Compound  Symmetry  System  Theory  Remark  Result
single-layer MoSSe (S side down) in contact with Ti3C2Cl2  -  -  r2SCAN+rVV10  -  unrelaxed work of adhesion 0.289 J/m^2; height of the monolayer above the substrate surface 3.25 angstrom; contact work function 4.53 eV; vacuum-level shift ΔE_vac upon sheet adsorption -0.520 eV
GaBr2  Pnna  -  HSE  -  high-frequency relative permittivity 3.87; optical index n 1.97; linear birefringence 0.087; R (below E_g) 0.106; electronic polarizability α_e 10.7 Å³ per formula unit
RhIrZnSn  F-43m  -  r²SCAN  elastically unstable  density ρ 13.2 g/cm3
ordered K0.8Na0.2I  R-3m  -  r2SCAN+rVV10  -  C11 23.6 GPa; C12 8.4 GPa; C13 12.0 GPa; C33 21.7 GPa; C44 12.5 GPa; C14 5.3 GPa
Co3ScB2  P6/mmm  -  r²SCAN  -  enthalpy of formation -0.46 eV atom⁻¹
zinc-blende InP  F-43m  In vacancy  the study of a defect in DD-RSH-CAM (with r2SCAN+rVV10's lattice and size correction)  -  E_C − E_D (DD-RSH-CAM) 0.23 eV; DD-RSH-CAM acceptor transition level of the defect relative to the valence band maximum 1.23 eV; min(E_T − E_V, E_C − E_T) for the deepest defect level in DD-RSH-CAM 0.23 eV
CuRh2Sr2Ge3  Amm2  -  r²SCAN  -  product of resistivity and electron mean free path along the least favourable axis 23.8 ×10⁻¹⁶ Ω m²
KBa3TaO6  R-3c  -  r2SCAN shifted to the HSE06 gap  -  static refractive index n(0) 1.93; high-frequency relative permittivity 3.73; refractive index at 589 nm 1.97; birefringence in the long-wavelength limit 0.018; double refraction for 589 nm light 0.020; Abbe number (ν_d) 34
Bi2Ca4O  Pnma  -  HSE06 with spin-orbit coupling  -  E_g,dir − E_g (HSE06+SOC) 0.00 eV; SOC-induced band gap narrowing (HSE06) 0.56 eV
ScCa2Se3  Immm  -  HSE  -  frequency of the lowest Γ-point optical mode (negative values denote imaginary frequencies) 106.8 1/cm
GaLa2  Pnma  -  r²SCAN  -  enthalpy of formation -0.49 eV atom⁻¹
SnCd5S4Se2  P-3m1  -  GGA-PBEsol  -  frequency of the lowest Γ-point optical mode (negative values denote imaginary frequencies) 38.25 1/cm
crystalline Ta3Al on amorphous Al2O3  -  -  r²SCAN  a learned potential made the glass  separated-electrode WF 4.493 eV; unrelaxed W_sep 3.130 J/m^2
PdSiS3  C2/m  -  rVV10  without LO-TO splitting  highest-frequency Γ mode without LO–TO splitting 534 1/cm
Ag2Sr2AsPO8  Amm2  -  PBEsol+D3(BJ)  doubtful: it includes the strain energy of another functional's geometry  enthalpy of formation -1.90 eV atom⁻¹
UCs2O2Br4  P2_1/c  at 300 K  r2SCAN+rVV10  -  cubic anharmonic force as a percentage of the harmonic force at classical thermal displacements 20
Sr2LaCu3O6  P4/mmm  -  r2SCAN+U  -  E above hull 36 meV/atom; density ρ 5.75 g/cm3
Nd3FeGaSe7  P63  -  r²SCAN  4f levels left out  E above hull 4 meV/atom; density ρ 6.16 g/cm3; net moment of the non-4f electrons 0.00 μB per formula unit
ordered ScHf0.75Ti0.25N2  R-3m  -  r²SCAN  -  imaginary part of the dielectric constant due to interband transitions at 3 eV 2.4; imaginary part of the dielectric constant due to interband transitions at 5 eV 6.0
In2PdCa8  C2/m  -  r²SCAN  -  calcium 3d density of states at the Fermi energy per eV per calcium atom 0.60; palladium 4d density of states at the Fermi energy per eV per palladium atom 0.064; indium 5s density of states at the Fermi energy per eV per indium atom 0.021; indium 5p density of states at the Fermi energy per eV per indium atom 0.77
ordered CsIn0.5Ga0.5Se2  C2  -  GGA-PBEsol  -  volume per atom 34.9 A^3/atom
WTi2B2  P4/mbm  -  GGA-PBEsol  -  volume per atom 11.3 A^3/atom
C6H8Cl2CuN2 (001)  C2/m  terminated by 2 H over 2 H  r2SCAN+rVV10  -  direction-averaged surface stress (tensile positive) 0.2 N/m
AlIn2BN4  Pm  -  r²SCAN  -  m_e* 0.21 m₀
Ca2Cu4ZnGe3  P-4m2  -  r²SCAN  -  compression modulus 86 GPa
IrCrTe  Cmcm  +1.2% shear strain between [010] and [001]  MS-PBEl  -  DOS near E_F (about ±0.2 eV) 0.353 states/eV per atom
Te2O5  P2_1  -  r2SCAN, from the elastic constants  -  polycrystalline longitudinal sound velocity 4.48 km/s; v_t (polycrystal) 2.83 km/s; Θ_D (elastic) 356 K
SrZr0.5Ge0.5O3/AgTa0.25Nb0.75O3 heterojunction, coherently strained to (001)-oriented AgTa0.25Nb0.75O3  -  -  a dielectric-dependent hybrid+SOC  -  valence band lineup (first layer measured from the second layer) -1.051 eV; calculated band gap E_g of the first layer 6.718 eV; calculated band gap E_g of the second layer 2.465 eV
Sn3AgSr4  Pmm2  -  r²SCAN  -  electric field gradient V_zz at Ag -10.9 ×10²¹ V/m²; EFG asymmetry parameter η at the Ag site 0.73
In5IrZr  P4/mmm  -  r²SCAN  -  400–700 nm absorption cross section per volume of a sphere in water in the small-particle limit 14 μm²/μm³; 700–1350 nm absorption cross section per volume of a sphere in water in the small-particle limit 6.2 μm²/μm³
Ho2RhSi3  P63/mmc  -  r²SCAN  -  electric field gradient V_zz at Rh 10.2 ×10²¹ V/m²; EFG asymmetry parameter η at the Rh site 0.00; electric field gradient V_zz at Si -1.95 ×10²¹ V/m²; EFG asymmetry parameter η at the Si site 0.37
RhY3 (100)  Pnma  10.6 Å film  PET-OMAD-S (machine-learned potential)  -  specific surface energy 1.17 J/m^2